Calculated properties

r2SCAN+rVV10 gives K2ZnTe2 in P42/mcm a unit cell volume (10 atoms) of 345.0 Å³ and a volume per atom of 34.50 Å³. r2SCAN+D3(BJ)-ATM+SOC gives CuAgCdGeTe4 in I-4, #82 a unit cell volume of 479.6 Å³, a number of formula units Z of 2 and a volume per atom of 29.97 Å³. DFT (r2SCAN) predicts that Ta2Pd9Sn in P4/mmm, #123 has a unit cell volume of 186.6 Å³ and a number of formula units Z of 1. DFT (r2SCAN) gives Ba2STe in P4/mmm, #123 a unit cell volume of 155.7 Å³ and a number of atoms in the cell of 4. rSCAN gives cubic Ag2O a unit cell volume of 107.2 Å³ and a number of atoms in the cell of 6. r2SCAN+U predicts that neltnerite (CaMn6SiO12) has a unit cell volume (160 atoms) of 1706 Å³ and a volume per atom of 10.66 Å³. r2SCAN+rVV10 gives RbIn2Te4 in Cmce a unit cell volume of 2082 Å³ and a number of atoms in the cell of 56. DFT (r2SCAN) predicts that FeAlTiO5 in Cmc2_1, #36 has a unit cell volume (Z = 4) of 344.0 Å³. DFT (r2SCAN) gives LaCO in C2/m, #12 a unit cell volume (12 atoms) of 207.6 Å³. SevenNet-l3i5 (machine-learned potential) predicts that ZnCuO2 in P4/mmm, #123 has a unit cell volume of 41.03 Å³ and a number of formula units Z of 1. PBEsol+D3 predicts that CdZnTe2 in P3m1 has a unit cell volume of 119.6 Å³ and a number of atoms in the cell of 4. GFN1-xTB (tight binding) gives CoNiSi2 in Pmc2_1, #26 a unit cell volume of 103.7 Å³, a number of formula units Z of 2 and a volume per atom of 12.96 Å³. DFT (r2SCAN) predicts that C15 YbNi2 has a unit cell volume (24 atoms) of 350.6 Å³ and a volume per atom of 14.61 Å³. DFT (r2SCAN) predicts that K2Sn2Se5 in C2/c has a unit cell volume of 1104 Å³ and a number of atoms in the cell of 36. DFT (r2SCAN) gives MgScAlTe4 in I-4, #82 a unit cell volume of 488.2 Å³, a number of atoms in the cell of 14 and a volume per atom of 34.87 Å³. hybrid DFT (HSE06) gives Ba5SrLa2Cd8 in I4/mmm, #139 a unit cell volume (32 atoms) of 1151 Å³. r2SCAN+rVV10 predicts that AlSb3O6 in P2_1, #4 has a unit cell volume (Z = 2) of 313.6 Å³ and a volume per atom of 15.68 Å³. r2SCAN+U predicts that FeCrO4(OH) in C2/c, #15 has a unit cell volume (Z = 4) of 397.1 Å³. r2SCAN+rVV10 predicts that Ba5H2Se3F10 in P1, #1 has a unit cell volume of 365.6 Å³ and a number of atoms in the cell of 20. r2SCAN+rVV10 predicts that K2ScSbSe4 in R-3m has a unit cell volume (hexagonal axes, Z = 3) of 653.5 Å³. DFT (r2SCAN) predicts that RbAu in Pnma, #62 has a unit cell volume of 287.7 Å³ and a number of atoms in the cell of 8. SevenNet-l3i5 (machine-learned potential) gives LiBaSrCuO4 in Pmmm, #47 a unit cell volume (Z = 1) of 117.8 Å³. DFT (PBE) predicts that CaPd2Ge2 in I4/mmm, #139 has a unit cell volume of 193.0 Å³, a number of formula units Z of 2 and a volume per atom of 19.30 Å³. DFT (PBEsol) predicts that cubic ZnS has a unit cell volume (Z = 4) of 153.8 Å³. DFT (PBEsol) gives Si2VMo2N5 in R3m, #160 a unit cell volume (hexagonal axes) of 262.0 Å³ and a number of atoms in the cell of 30. DFT (r2SCAN) predicts that SrAlO(BO3) in Pccn, #56 has a unit cell volume (56 atoms) of 735.3 Å³. r2SCAN+rVV10 gives TaN in P-62m a unit cell volume of 68.19 Å³ and a number of formula units Z of 3. hybrid DFT (HSE06) gives MnZrO3 in R3c, #161 a unit cell volume (hexagonal axes) of 363.3 Å³ and a number of atoms in the cell of 30. DFT (PBE) gives B2 YZn in Pm-3m a unit cell volume (2 atoms) of 45.88 Å³. DFT-LDA gives SnTi3Se8 in P-4, #81 a unit cell volume (Z = 1) of 307.1 Å³. PET-OMat-S (machine-learned potential) gives LaAg2In2 in I4/mmm, #139 a unit cell volume of 252.8 Å³, a number of atoms in the cell of 10 and a volume per atom of 25.28 Å³. MACE-MPA-0 (machine-learned potential) predicts that Al6P5As in P3m1, #156 has a unit cell volume of 253.0 Å³, a number of formula units Z of 1 and a volume per atom of 21.09 Å³.